Computed values

formula; space group; theory; result
Ti6ON5; #12; DFT (r2SCAN); "unscreened plasma energy of free electrons 4.88 eV; least unscreened plasma energy over polarisations 4.03 eV; lowest plasmon 12.44 eV; plasmonic quality −ε1/ε2 at 633 nm 2.0; sunlight absorbed by an opaque piece 24 %; daylight through a 10 nm film 51 %"
Ti4InC2Sb; #187; DFT (r2SCAN); "unscreened plasma energy of free electrons 3.85 eV; least unscreened plasma energy over polarisations 1.90 eV; lowest plasmon 16.10 eV; plasmonic quality −ε1/ε2 at 633 nm 0.16; sunlight absorbed by an opaque piece 44 %; daylight through a 10 nm film 30 %"
titanium rhodium iridium germanide (TiRhIrGe); #119; DFT (r2SCAN); "unscreened plasma energy of free electrons 2.66 eV; least unscreened plasma energy over polarisations 1.84 eV; lowest plasmon 16.68 eV; sunlight absorbed by an opaque piece 46 %; daylight through a 10 nm film 17 %; width of hyperbolic range 0.00 eV"
lanthanum magnesium zinc silicide (LaMgZn2Si2); #164; DFT (r2SCAN); "unscreened plasma energy of free electrons 5.02 eV; least unscreened plasma energy over polarisations 3.52 eV; lowest plasmon 13.92 eV; sunlight absorbed by an opaque piece 44 %; daylight through a 10 nm film 22 %; width of hyperbolic range 0.00 eV"
Mg14GaSi; Amm2; DFT (r2SCAN); "unscreened plasma energy of free electrons 5.16 eV; least unscreened plasma energy over polarisations 4.78 eV; lowest plasmon 11.74 eV; plasmonic quality −ε1/ε2 at 633 nm 2.0; sunlight absorbed by an opaque piece 13 %; daylight through a 10 nm film 19 %"
intermetallic InGa9Sn2; #123; DFT (r2SCAN); "unscreened plasma energy of free electrons 8.65 eV; least unscreened plasma energy over polarisations 6.41 eV; lowest plasmon 13.36 eV; plasmonic quality −ε1/ε2 at 633 nm 2.3; sunlight absorbed by an opaque piece 11 %; daylight through a 10 nm film 10 %"
erbium ruthenium silicide (ErRu2Si2); #139; DFT (r2SCAN); "unscreened plasma energy of free electrons 4.72 eV; least unscreened plasma energy over polarisations 4.28 eV; lowest plasmon 18.41 eV; sunlight absorbed by an opaque piece 48 %; daylight through a 10 nm film 30 %; width of hyperbolic range 0.00 eV"
intermetallic Y5Ru3Ga2; #199; DFT (r2SCAN); "unscreened plasma energy of free electrons 1.83 eV; lowest plasmon 14.16 eV; sunlight absorbed by an opaque piece 47 %; daylight through a 10 nm film 20 %; mean interband ε2 from 800 to 2500 nm 29"